Calculated properties

Within r²SCAN+rVV10, C5H5NS [P21/c] is found to have a formation energy relative to the convex hull of 183 meV/atom, a cohesive energy of 4.86 eV/atom and a mass per unit volume of 1.50 g/cc.
Ra3TiO5 [I4/mcm] was studied in r²SCAN, where its formation energy relative to the convex hull equals 0.0 meV/atom, its cohesive energy equals 5.64 eV/atom, its mass per unit volume equals 7.78 g/cc and its E_form (SOC) equals -3.054 eV/atom.
ZnHPO4·H2O [P-1] was studied in r²SCAN+rVV10, where its formation energy relative to the convex hull equals 0.0 meV/atom, its cohesive energy equals 4.37 eV/atom and its mass per unit volume equals 3.18 g/cc.
Within r²SCAN+U+rVV10, Fe2PdCl8 [C2/m] is found to have a formation energy relative to the convex hull of 76 meV/atom and a mass per unit volume of 2.90 g/cc.
Within r²SCAN, Cd4ZnF10 [R-3m] is found to have a formation energy relative to the convex hull of 36 meV/atom, a cohesive energy of 3.45 eV/atom and a mass per unit volume of 6.24 g/cc.
CoPuF6 [R-3] was studied in r²SCAN+U, where its formation energy relative to the convex hull equals 64 meV/atom and its mass per unit volume equals 5.67 g/cc.
CuNiV4O12 [C2] was studied in r²SCAN+U, where its formation energy relative to the convex hull equals 10 meV/atom and its mass per unit volume equals 3.67 g/cc.
Within r²SCAN, YbPdF4 [I4/mcm] is found to have a formation energy relative to the convex hull of 132 meV/atom, a cohesive energy of 4.58 eV/atom, a mass per unit volume of 7.21 g/cc and an E_form (SOC) of -2.985 eV/atom.
Within r²SCAN, Ca2ScPuO6 [P21/c] is found to have a formation energy relative to the convex hull of 21 meV/atom, a cohesive energy of 6.23 eV/atom, a mass per unit volume of 5.87 g/cc and an E_form (SOC) of -3.420 eV/atom.
CsAlBP2O8(OH) [P21/c] was studied in r²SCAN, where its formation energy relative to the convex hull equals 0.0 meV/atom, its cohesive energy equals 5.56 eV/atom and its mass per unit volume equals 3.37 g/cc.
Within r²SCAN+rVV10, Tb2CBrCl [P3m1] (remark: 4f levels left out) is found to have a formation energy relative to the convex hull of 1 meV/atom and a mass per unit volume of 6.46 g/cc.
RbMnInCl4 [P21/m] was studied in r²SCAN+U+rVV10, where its formation energy relative to the convex hull equals 61 meV/atom and its mass per unit volume equals 3.21 g/cc.
FeHCl4 [P21/m] was studied in r²SCAN+U+rVV10, where its formation energy relative to the convex hull equals 83 meV/atom and its mass per unit volume equals 2.18 g/cc.
Within r²SCAN+rVV10, Ba2Sr2P2O [I4/mmm] is found to have a formation energy relative to the convex hull of 0.0 meV/atom, a cohesive energy of 4.45 eV/atom and a mass per unit volume of 4.45 g/cc.
Within r²SCAN, K2SrP4O12 [I-4] is found to have a formation energy relative to the convex hull of 0.0 meV/atom, a cohesive energy of 5.29 eV/atom and a mass per unit volume of 2.84 g/cc. As measured, it has a density of 2.838 g/cm³ (tetragonal, X-ray diffraction).
Within r²SCAN+rVV10, C8H2O3Cl2 [C2/c] is found to have a formation energy relative to the convex hull of 218 meV/atom, a cohesive energy of 5.53 eV/atom and a mass per unit volume of 1.95 g/cc.
Within r²SCAN, TlSrVO4 [P212121] is found to have a formation energy relative to the convex hull of 0.0 meV/atom, a cohesive energy of 5.43 eV/atom, a mass per unit volume of 6.08 g/cc and an E_form (SOC) of -2.563 eV/atom.
ScOF [P21/c] was studied in r²SCAN, where its formation energy relative to the convex hull equals 70 meV/atom, its cohesive energy equals 6.59 eV/atom and its mass per unit volume equals 3.60 g/cc.
Within r²SCAN+rVV10, SrGe2Br6 [P21/c] is found to have a formation energy relative to the convex hull of 39 meV/atom, a cohesive energy of 3.25 eV/atom and a mass per unit volume of 3.95 g/cc.
C15H18N2O4S [P-1] was studied in r²SCAN+rVV10, where its formation energy relative to the convex hull equals 157 meV/atom, its cohesive energy equals 4.83 eV/atom and its mass per unit volume equals 1.48 g/cc.
Within r²SCAN+U, Tl2CdFeF6 [Immm] is found to have a formation energy relative to the convex hull of 0.0 meV/atom, a mass per unit volume of 7.26 g/cc and an E_form (SOC) of -2.254 eV/atom.
Within r²SCAN+rVV10, K3La3CeSe8 [R-3m] is found to have a formation energy relative to the convex hull of 47 meV/atom, a cohesive energy of 4.78 eV/atom and a mass per unit volume of 4.32 g/cc.
In3CrF6 [Fm-3m] was studied in r²SCAN+U, where its formation energy relative to the convex hull equals 94 meV/atom and its mass per unit volume equals 4.82 g/cc.
Within r²SCAN+rVV10, K3IrCl6 [P21/c] is found to have a formation energy relative to the convex hull of 0.0 meV/atom, a cohesive energy of 3.54 eV/atom, a mass per unit volume of 3.37 g/cc and an E_form (SOC) of -1.722 eV/atom. Experiment gives K3IrCl6 (phase not stated) a formation enthalpy of -1565 kJ/mol.